Calculated properties

Formula  Theory  Remark  κAF at 300 K [W/m-K]  Dth at 300 K [mm²/s]
amorphous Ge31As12Te47Se10  r2SCAN+rVV10  a learned potential made the glass; this method failed its lab check; its conductivities tend to be low  0.138  0.111